r2SCAN predicts that LaFeGeH in No. 129 has a first-neighbor distance r(La–H) of 2.46 angstrom and a first-neighbor distance r(Fe–Ge) of 2.48 angstrom.

r2SCAN predicts that Ca2PtAu in Amm2 has a volume per atom of 23.9 Å³ per atom.